Computed values

| crystal | space group | theory | remark | result |
|---|---|---|---|---|
| CoFe2NiPd | P4mm, no. 99 | r²SCAN | another spin order may be lower | magnetic moment 8.79 μB/formula unit |
| SiTc3 | Immm, no. 71 | r²SCAN | - | magnetic moment per formula unit 0.00 μB |